DFT results

We ran DFT-r2SCAN on the point defect Au_Pt in intermetallic PtCuAl6 (Pmmm) (25% Au doping) and found that its c-axis lattice parameter is 7.685 Å, its average nearest-neighbor distance at the 12-coordinate dopant site is 2.733 Å and its relative variation of the volume per atom is 0.680 %.

We ran DFT-HSE06 on rutile SnO2 (P42/mnm) (+2% biaxial strain in the (100) plane) and found that its c-axis lattice parameter is 3.252 Å, its theoretical density is 6.844 g cm⁻³, its mean distance to the closest neighbouring atom is 2.059 Å, its shortest O–X distance (X in the first shell) is 2.059 Å, its longest O–neighbour distance in the first coordination sphere is 2.080 Å and its ε⊥ (normal to the (100) plane) is -2.513 %. In experiments on unstrained SnO2 (rutile, P42/mnm), a = 4.74, c = 3.19 Å. In experiments on unstrained SnO2 (tetragonal, P42/mnm), the density is 7 g/cm³.

We ran DFT-r2SCAN on intermetallic Ta2Ru5Co (P4/mmm) (biaxially strained by -3% in the (100) plane) and found that its c-axis lattice parameter is 7.411 Å, its theoretical density is 13.91 g cm⁻³, its mean distance to the closest neighbouring atom is 2.611 Å, its shortest Ru–X distance (X in the first shell) is 2.589 Å, its longest Ru–neighbour distance in the first coordination sphere is 2.765 Å and its ε⊥ (normal to the (100) plane) is 3.891 %.

We ran DFT-HSE06 on Zn4SeSPo2 (I-4) (uniaxial strain ε = +2% along [110]) and found that its c-axis lattice parameter is 11.69 Å, its theoretical density is 6.197 g cm⁻³, its mean distance to the closest neighbouring atom is 2.486 Å, its shortest Zn–X distance (X in the first shell) is 2.385 Å and its longest Zn–neighbour distance in the first coordination sphere is 2.758 Å.